Calculated properties

We ran r2SCAN on Pd6GaGe (space group I-42m) and found that its Vzz(Ga) is -4.57 ×10²¹ V/m², its gallium electric field gradient (EFG) asymmetry parameter is 0.00, its Ga quadrupolar coupling constant CQ (absolute value) is 18.9 MHz, its highest-frequency Ga NQR line is 9.45 MHz, its Vzz(Ge) is -6.00 ×10²¹ V/m² and its germanium electric field gradient (EFG) asymmetry parameter is 0.00. We ran r2SCAN on Ca2NpF8 (space group I4/mmm, #139) and found that its total magnetic moment per atom is 0.27 μB per atom. We ran PBEsol on the Y2Cu3Zn8Ga6(10-11) surface (space group R-3m, #166) and found that its surface formation energy is 1.02 J/m^2. We ran HSE06 on the WMoCr(11-20) surface (space group P3m1, #156) (8.6 Å slab) and found that its theoretical band-gap energy is 0.00 eV.